First-principles data

With DFT-LDA, we obtain for HfIrGa in No. 216 a volume of the conventional unit cell of 222.6 Å³ and a number of formula units Z of 4.
Calculations on L12 Mg3In in Pm-3m with vdW-DF yield a volume of the conventional unit cell of 95.01 Å³, a number of atoms in the cell of 4 and a volume per atom of 23.75 Å³.
With DFT (r2SCAN), we obtain for Fe6CoGe in No. 123 a volume of the conventional unit cell of 94.96 Å³ and a number of atoms in the cell of 8.
Calculations on CaRuO4 in No. 88 with DFT (r2SCAN) (remark: not the ground state) yield a volume of the conventional unit cell of 310.7 Å³ and a number of atoms in the cell of 24.
With PET-OMAD-S (machine-learned potential), we obtain for TaSi5C6 in No. 156 a volume of the conventional unit cell of 131.7 Å³, a number of atoms in the cell of 12 and a volume per atom of 10.98 Å³.
Calculations on InBO3 in No. 155 with DFT (r2SCAN) yield a volume of the conventional unit cell (hexagonal axes, 60 atoms) of 660.0 Å³ and a volume per atom of 11.00 Å³.
With DFT (r2SCAN), we obtain for Nb8Si in No. 148 a volume of the conventional unit cell (hexagonal axes, Z = 3) of 471.7 Å³ and a volume per atom of 17.47 Å³.
Calculations on WIrO4 in Cmmm with PET-MAD-S 1.6 (machine-learned potential) yield a volume of the conventional unit cell of 132.2 Å³ and a number of formula units Z of 2.